DFT results

[r2SCAN+rVV10] RbSbBrF3 (space group P-1, no. 2): unit-cell volume = 258.5 Å³, number of atoms in the cell = 12
[SevenNet-l3i5 (machine-learned potential)] ZrRuCuZn (space group Pmmm) (remark: doubtful: it relaxed to a cell whose proportions differ from the given one's by over 8%): unit cell volume = 62.77 Å³, number of atoms in the cell = 4
[r2SCAN+rVV10] CuNb2Te4 (space group P21/m, no. 11): volume of the conventional unit cell (Z = 2) = 341.0 Å³
[MACE-MPA-0 (machine-learned potential)] Sc2NiPd (space group P4/mmm, no. 123): cell volume V = 67.99 Å³, number of formula units Z = 1, volume per atom = 17.00 Å³
[r2SCAN+rVV10] WPt2Se4Te2 (space group C2/m, no. 12): cell volume V = 416.6 Å³, number of formula units Z = 2
[PET-OMat-S (machine-learned potential)] Ru3CoPt2Ni2 (space group Pmmm, no. 47): volume of the unit cell (Z = 1) = 105.6 Å³, volume per atom = 13.20 Å³
[DFT (PBEsol)] rutile tin(IV) oxide: unit cell volume (Z = 2) = 73.45 Å³
[DFT (r2SCAN)] Sc2FeGe2 (space group Pbam, no. 55): unit-cell volume (Z = 2) = 174.1 Å³
[DFT (PBEsol)] ScZrSnC (space group P-6m2, no. 187): unit-cell volume = 141.1 Å³, number of formula units Z = 2, volume per atom = 17.64 Å³
[DFT (r2SCAN)] LiYS2 (space group I-42d, no. 122): cell volume V (Z = 4) = 408.8 Å³, volume per atom = 25.55 Å³
[PET-OMAD-S (machine-learned potential)] PtAl (space group Pnma, no. 62): unit cell volume (8 atoms) = 120.6 Å³
[PET-OMAD-S (machine-learned potential)] VWCP (space group R3m): unit cell volume (hexagonal axes) = 142.3 Å³, number of formula units Z = 3
[DFT (r2SCAN)] RbGe2N3 (space group Cmc21): volume of the unit cell (24 atoms) = 321.8 Å³
[hybrid DFT (HSE06)] KGaSb4 (space group Pnma): conventional cell volume = 802.6 Å³, number of atoms in the cell = 24
[DFT (PBEsol)] LaYO2F2 (space group P4mm, no. 99): unit cell volume = 86.52 Å³, number of formula units Z = 1, volume per atom = 14.42 Å³
[r2SCANh] LiMg4ReC4 (space group Pmmn): cell volume = 266.0 Å³, number of atoms in the cell = 20
[DFT (PBEsol)] ZrRuSi (space group P-62m, no. 189): cell volume (9 atoms) = 140.3 Å³
[DFT (r2SCAN)] α-silver vanadium trioxide: unit cell volume = 577.2 Å³, number of atoms in the cell = 40, volume per atom = 14.43 Å³
[r2SCAN50] Cs6AgAuO2 (space group P-6m2, no. 187): cell volume = 402.4 Å³, number of formula units Z = 1
[DFT (PBEsol)] SrAl2Si2 (space group P-3m1, no. 164): unit-cell volume = 110.6 Å³, number of atoms in the cell = 5
[r2SCAN+rVV10] Ge3SeS2 (space group P21/m, no. 11): conventional cell volume (12 atoms) = 260.5 Å³, volume per atom = 21.71 Å³
[DFT (PBEsol)] HfZr2Zn (space group P4/mmm, no. 123): unit cell volume = 80.28 Å³, number of atoms in the cell = 4
[DFT (PBE)] Li2Pt (space group Fm-3m, no. 225): unit cell volume (Z = 4) = 210.2 Å³, volume per atom = 17.52 Å³
[SevenNet-l3i5 (machine-learned potential)] SrCu2O2 (space group I41/amd): conventional cell volume (Z = 4) = 300.9 Å³